Simulation summary

With PBEsol, we obtain for Ga4As3Bi (P-43m, #215) a lowest optical phonon frequency at Γ (imaginary shown as negative) of 52.25 1/cm, an isotropically averaged linear thermal expansion coefficient (TEC) at 300 K of 6.867 10⁻⁶/K, a macroscopic Grüneisen parameter at 300 K of 0.781, an isobaric heat capacity at 300 K of 189.36 J/(mol K) and an entropy at 298.15 K of 290.88 J/(mol K). With r2SCAN, we obtain for Ga2(HPO3)3 (gallium phosphite) (P63/m, #176) a Cv (T = 50 K) of 37 J/(mol K), a Cv (T = 100 K) of 97 J/(mol K), a Cv (T = 200 K) of 185 J/(mol K), a Cv (T = 298 K) of 243 J/(mol K), a Cv (T = 600 K) of 337 J/(mol K) and a Cv (T = 1000 K) of 381 J/(mol K). Calculations on CdIn4As4Se (R3m, #160) with r2SCAN+rVV10 yield a Cv (T = 50 K) of 97 J/(mol K), a Cv (T = 100 K) of 174 J/(mol K), a Cv (T = 200 K) of 225 J/(mol K), a Cv (T = 298 K) of 238 J/(mol K), a Cv (T = 600 K) of 246 J/(mol K) and a Cv (T = 1000 K) of 248 J/(mol K). Calculations on Mg2Ni3Si Laves phase with PBEsol yield an entropy at 298.15 K of 154.62 J/(mol K).